orthorhombic Hf$_{2}$NbO$_{8}$V [Cmm2] | DFT (r2SCAN) (remark: another spin order may be lower) | total spin moment: 2.00 μB/formula unit
SnGe6Si [P-42m] | hybrid DFT (HSE06) | net magnetic moment: 0.00 μB/formula unit
tetragonal Co$_{2}$Ge$_{2}$IrNi [P$\bar{4}$m2] | DFT-PBE (remark: another spin order may be lower) | magnetic moment: 2.89 μB/formula unit
rhombohedral GaO$_{3}$Sb [R$\bar{3}$] | DFT (r2SCAN) | magnetic moment per formula unit: 0.00 μB
CaScPuO6 [P-31c] | r2SCAN+U | magnetic moment per formula unit: 1.00 μB
Sr3Cd2Pb2 [Immm] | DFT (r2SCAN) | net moment per formula unit: 0.00 μB
monoclinic Cl$_{6}$MgMn$_{2}$ [C2/m] | DFT (r2SCAN) (remark: not the ground state) | total magnetic moment: 10.00 μB/formula unit
Sr2YIrO6 [P21/c] | DFT (r2SCAN) | total magnetization: 2.0 μB per formula unit
orthorhombic AuBrMo$_{2}$S$_{4}$ [Cmm2] | r2SCAN+rVV10 | total spin moment: 0.00 μB per formula unit
monoclinic As$_{4}$Ba$_{11}$Se$_{5}$ [C2] | DFT (r2SCAN) | net magnetic moment: 0.00 μB/formula unit
tetragonal Ba$_{2}$Cr$_{2}$CsF$_{11}$ [I4/mmm] | r2SCAN+U | net moment per formula unit: 0.00 μB
triclinic CCl$_{4}$OPt$_{2}$ [P$\bar{1}$] | r2SCAN+D4 | net magnetic moment: 0.00 μB per formula unit
monoclinic As$_{2}$KTe [P2$_{1}$/m] | r2SCANh | total spin moment: 0.00 μB/formula unit
trigonal Re$_{2}$STa$_{2}$Te$_{7}$ [P3m1] | DFT-PBEsol (remark: another spin order may be lower) | total magnetic moment per formula unit: 0.64 μB
rhombohedral Fe$_{9}$W$_{2}$Zr [R$\bar{3}$m] | DFT (r2SCAN) | total magnetization: 20.65 μB per formula unit
monoclinic AsKS$_{2}$ [Cc] | DFT (r2SCAN) | net moment: 0.00 μB/formula unit